silver subfluoride (Ag2F) [P-3m1] was studied in DFT-PBE, where its unit cell volume (3 atoms) equals 46.48 Å³.
WTiSn2S8 [C2/m] was studied in DFT-PBEsol, where its conventional cell volume (Z = 2) equals 521.6 Å³.
Within DFT-r2SCAN, MgZnO2 [P3m1] is found to have a conventional cell volume of 47.28 Å³ and a number of formula units Z of 1.
Within DFT-r2SCAN, Ca3TiO5 [P4/mbm] is found to have a unit cell volume (Z = 2) of 230.6 Å³.
Within HSEsol, Ba2CaScTi2O9 [P-3m1] is found to have a conventional cell volume of 187.4 Å³ and a number of formula units Z of 1.
Within DFT (LDA), RbBeAs [P-6m2] is found to have a conventional cell volume (Z = 1) of 68.59 Å³.
Within PET-MAD-S 1.6 (machine-learned potential), ordered ZrTaSi1.5Ge0.5 [Pm] is found to have a volume of the conventional unit cell of 138.3 Å³ and a number of atoms in the cell of 8.
Cs2HfBr4I2 [I4/mmm] was studied in DFT-r2SCAN, where its cell volume (18 atoms) equals 720.3 Å³.
Within DFT-PBEsol, CoPd [R-3m] is found to have a unit cell volume (hexagonal axes) of 76.44 Å³ and a number of atoms in the cell of 6.
Within MS2, C [Fd-3m] is found to have a cell volume of 44.77 Å³, a number of atoms in the cell of 8 and a volume per atom of 5.596 Å³.
Within DFT-r2SCAN, Cs2Be3S4 [Ibam] is found to have a conventional cell volume (36 atoms) of 782.3 Å³ and a volume per atom of 21.73 Å³.
Within DFT-r2SCAN, Ni2Pd2Pt [R-3m] is found to have a volume of the unit cell (hexagonal axes, Z = 3) of 204.9 Å³.
Within DFT (LDA), alpha-cristobalite germanium oxide is found to have a unit cell volume of 163.1 Å³ and a number of formula units Z of 4.
half-Heusler ErNiSb [F-43m] was studied in DFT-r2SCAN, where its conventional cell volume (12 atoms) equals 246.2 Å³ and its volume per atom equals 20.52 Å³.
Within DFT-r2SCAN, Ba2Au3 [Cmcm] is found to have a cell volume of 617.6 Å³ and a number of formula units Z of 4.
Within DFT (LDA), ordered CuIn0.5Al0.5O2 [P2/m] is found to have a unit-cell volume of 91.37 Å³ and a number of atoms in the cell of 8.
Within PBE+D3(BJ), NbW3S8 [Pmm2] is found to have a volume of the conventional unit cell (Z = 1) of 211.5 Å³.
CaS2C2O6Br6 [R-3] was studied in rev-vdW-DF2, where its unit cell volume (hexagonal axes) equals 1031 Å³ and its number of atoms in the cell equals 51.
Within MACE-MPA-0 (machine-learned potential), Ti3Rh6SnGe2 [Immm] is found to have a unit cell volume of 355.1 Å³ and a number of atoms in the cell of 24.
Ti5Al2C3 MAX phase was studied in MACE-MPA-0 (machine-learned potential), where its unit cell volume (hexagonal axes) equals 394.9 Å³ and its number of atoms in the cell equals 30.
Al3P2As [Cm] was studied in DFT-r2SCAN, where its cell volume V (Z = 4) equals 510.0 Å³ and its volume per atom equals 21.25 Å³.
Sr6TiO8 [Fm-3m] was studied in DFT-HSE06, where its conventional cell volume equals 1008 Å³ and its number of atoms in the cell equals 60.
Within revTPSS, Rb2Cs2OBr2 [I4/mmm] is found to have a cell volume V of 588.7 Å³ and a number of formula units Z of 2.
Within DFT-PBEsol, Ti3CoPt2Si3 [P3m1] is found to have a unit cell volume of 144.3 Å³ and a number of atoms in the cell of 9.